First-principles data

Within OFR2, W<sub>2</sub>Al in I4/mmm is found to have a unit cell volume (Z = 2) of 92.47 Å³.
CdIn<sub>4</sub>P<sub>4</sub>Se in R3m was studied in vdW-DF, where its unit cell volume (hexagonal axes) equals 857.3 Å³ and its number of atoms in the cell equals 30.
Mg2ZnC3N6 in C2/m was studied in PET-MAD-S 1.6 (machine-learned potential), where its unit cell volume (24 atoms) equals 258.4 Å³ and its volume per atom equals 10.77 Å³.
Within PET-MAD-S 1.6 (machine-learned potential), MgTiTa in P4/nmm (remark: doubtful: it relaxed to a cell whose proportions differ from the given one's by over 8%) is found to have a unit cell volume of 115.5 Å³ and a number of formula units Z of 2.